r2SCAN with spin–orbit coupling predicts that free carriers (electrons) in WO2(SeO3) [Cc] has a Seebeck coefficient at 300 K (doping 1e+18 per cm³) of -760 μV/K, a Seebeck coefficient at 300 K (doping 1e+19 per cm³) of -561 μV/K, a Seebeck coefficient at 300 K (doping 1e+20 per cm³) of -364 μV/K and a Seebeck coefficient at 300 K (doping 1e+21 per cm³) of -165 μV/K.

HISS predicts that tantalum vanadium platinum selenide (TaVPt2Se8) [P-1] has a largest spin moment on one atom of 1.927 μB.

r2SCAN gives MgPd4Cu3 [P4/mmm] a quadrupole coupling size (Pd) of 28.4 MHz and a highest NQR line (Pd) of 7.90 MHz.

r2SCAN predicts that Hg5O4Br2 [Ibam] has an elastic constant (C44) of 9.3 GPa, an elastic constant (C55) of 14.4 GPa and an elastic constant (C66) of 9.0 GPa.

r2SCAN with HSE06 band edges predicts that Sn vacancy in Cu2CdSnS4 [Pmn21] (in the growth that favours it most) has a formation energy with Fermi level at valence band top (charge 0) of 3.35 eV.

HSE06 gives RbAgThSe3 [Cmcm] a calculated least direct gap of 2.84 eV, a calculated band gap with spin-orbit coupling of 2.70 eV and a calculated least direct gap with spin-orbit coupling of 2.80 eV.

r2SCAN predicts that the Sr-Pt-Ga compound Sr2Pt2Ga [C2/c] has a states at the Fermi level per eV per atom of its element (Sr 4d) of 0.17, a states at the Fermi level per eV per atom of its element (Pt 5d) of 0.10, a states at the Fermi level per eV per atom of its element (Ga 4s) of 0.018 and a states at the Fermi level per eV per atom of its element (Ga 4p) of 0.46.

r2SCAN predicts that Cd3Hg3S4Te2 [P3m1] has a formation energy of -0.4 eV/atom.

r2SCAN gives strontium samarium aluminum oxide (SrSmAlO4) [I4mm] a formation energy of -3.4 eV/atom.

r2SCAN predicts that barium nickel germanide (BaNi2Ge2) [I4/mmm] has a reflectance (450 nm) of 37 %, a reflectance (550 nm) of 40 %, a reflectance (633 nm) of 55 % and a reflectance (650 nm) of 58 %.

r2SCAN predicts that rubidium potassium gold oxide (Rb2K5Au3O2) [I4/mmm] has a mean Bader charge (Rb) of 0.78 e, a mean Bader charge (K) of 0.78 e, a mean Bader charge (Au) of -0.83 e and a mean Bader charge (O) of -1.48 e.

r2SCAN+rVV10 predicts that WMo2STe3Se2 [Cm] (+1.5% biaxial strain in the (001) plane) has a lowest optical phonon at the zone centre (negative if imaginary) of 78.93 cm⁻¹.

r2SCAN predicts that SrHfTeO6 [P-31c] (at 300 K) has a lattice thermal conductivity within one 100 nm grain (a) of 4.6 W/(m K), a lattice thermal conductivity within one 100 nm grain (b) of 4.6 W/(m K) and a lattice thermal conductivity within one 100 nm grain (c) of 2.2 W/(m K).

r2SCAN+rVV10 gives the Na-Li-Ac-Bi compound NaLi2AcBi2 [P-3m1] a rms displacement along one axis at 0 K (Na) of 0.073 Å, a rms displacement along one axis at 0 K (Li) of 0.096 Å, a rms displacement along one axis at 0 K (Ac) of 0.034 Å and a rms displacement along one axis at 0 K (Bi) of 0.035 Å.

r2SCAN predicts that Li4Ca4Si2S5 [R-3m] has a formation energy of -1.7 eV/atom.

r2SCAN+rVV10 with HSE06 band edges predicts that the AlAs(110)/Ba3As14(010) heterojunction has a valence offset (film less substrate) of -0.33 eV and a conduction offset (film less substrate) of -0.11 eV.

r2SCAN gives SrCaMg6 [Amm2] a resistivity times mean free path along worst axis of 17.2 ×10⁻¹⁶ Ω m².

r2SCAN with spin–orbit coupling predicts that the Hf-Co-Ni compound HfCoNi2 [P4/mmm] has an orbital moments (spins along c, Co) of 0.045 μB, an orbital moments (spins along c, Ni) of 0.015 μB, an orbital moments (spins along a, Hf) of -0.007 μB, an orbital moments (spins along a, Co) of 0.037 μB and an orbital moments (spins along a, Ni) of 0.011 μB.

r2SCAN predicts that the Ir-Zn-Al compound IrZn2Al [I4/mmm] has a states at the Fermi level of 0.22 per eV per atom.

r2SCAN gives the Ca-Cu-Ga compound CaCu4Ga [Cmmm] an elastic constant (C44) of 39.5 GPa, an elastic constant (C55) of 53.3 GPa and an elastic constant (C66) of 39.5 GPa.

r2SCAN+rVV10 predicts that potassium terbium sulfide (KTbS2) [R-3m] has a hole mass (in the ab plane) of 0.61 m_e and a hole mass (along c) of 3.6 m_e.

Measurements on NiI2 (R-3m) find a formation enthalpy of -22.4 kcal/mol (298 K). r2SCAN+U+rVV10 gives CdCl2-type NiI2 [R-3m] a formation energy of -0.3 eV/atom.

r2SCAN gives monazite-type PbSeO4 (T = 300 K) a median free path (heat carriers) of 6.4 nm, a median speed (heat carriers) of 1.5 km/s and a median lifetime (heat carriers) of 3.6 ps.

HSE06 predicts that the Ca-Ni-Sn compound CaNiSn [Pnma] has a calculated band gap of 0.0 eV.

r2SCAN gives Na2BePH [P2_1/m] an electron density of states mass of 2.4 m_e, an effective density of conduction states at 300 K of 9.5e+19 per cm³, a distance to the next conduction band of 0.00 eV, a hole mass of 1.4 m_e, a hole density of states mass of 3.3 m_e and an effective density of valence states at 300 K of 1.5e+20 per cm³.

r2SCAN predicts that ordered Ca2AsCl0.5I0.5 [R3m] (R3m ordered phase, 10% dissimilar pairs) has a density of states within about 0.4 eV of the Fermi level of 0.509 states/eV per atom and an energy relative to the R-3m order with 40% unlike pairs of 301.4 meV/atom.

r2SCAN predicts that CuAu6Sn [P4/mmm] has a bulk modulus of 130 GPa.

r2SCAN gives SrLaAuZn [F-43m] a reflectance (450 nm) of 52 %, a reflectance (550 nm) of 66 %, a reflectance (633 nm) of 59 % and a reflectance (650 nm) of 58 %.

r2SCAN gives the La-Ag-Al compound La2Ag4Al5 [Immm] a field gradient Vzz (La) of 5.05 ×10²¹ V/m², a field gradient's asymmetry (La) of 0.15, a quadrupole coupling size (La) of 25.2 MHz, a highest NQR line (La) of 5.38 MHz, a field gradient Vzz (Ag) of -6.44 ×10²¹ V/m² and a field gradient's asymmetry (Ag) of 0.25.

r2SCAN with HSE06 band edges predicts that a Ca-for-La substitution in La2O2(SO4) [C2/c] (at the allowed chemical potentials that minimize its formation energy) (remark: further charges may be stable) has a formation energy with Fermi level in mid gap of -0.48 eV.

r2SCAN predicts that the Y-In compound Y5In3 [P6_3/mcm] has a states at the Fermi level per eV per atom of its element (Y 4d) of 1.26, a states at the Fermi level per eV per atom of its element (In 5s) of 0.023 and a states at the Fermi level per eV per atom of its element (In 5p) of 0.90.

r2SCAN gives TlRa2SbO6 [Fm-3m] a formation energy of -2.0 eV/atom.